DFT results

| Crystal | Method | Binding energy Eb [meV/Å²] | Interlayer distance [Å] | Interface dipole [eV] |
|---|---|---|---|---|
| 1L-MoSe2/1L-HfS3 | r²SCAN+rVV10 | 17.6 | 3.44 | 0.0273 |
| PtSSe on HfS2 | r²SCAN+rVV10 | 14.40 | 3.395 | -0.063 |
| 1L-W0.25Mo0.75S2/1L-WS2 | r²SCAN+rVV10 | 17.9 | 3.40 | 0.0282 |
| 1L-GeH/1L-antimonene | r²SCAN+rVV10 | 7.67 | 2.878 | -0.024 |
| In2Se3-tet on MoSi2N4 | r²SCAN+rVV10 | 15.87 | 3.35 | 0.11 |
| 1L-BiOCl/1L-MoO3 | r²SCAN+rVV10 | 8.16 | 2.93 | 0.0188 |
| 1L-WSe2/1L-PtSe2 | r²SCAN+rVV10 | 16.10 | 3.542 | -0.104 |
| Mo0.75W0.25S2 on PtSe2 | r²SCAN+rVV10 | 15.94 | 3.402 | 0.048 |
| 1L-W0.5Mo0.5Se2/1L-WTe2 | r²SCAN+rVV10 | 17.35 | 3.719 | 0.042 |
| CdPSe3 on ZrS2 | r²SCAN+rVV10 | 13.3 | 3.38 | -0.124 |
| 1L-MoSi2N4/1L-BiTeCl | r²SCAN+rVV10 | 13.6 | 3.23 | -0.0303 |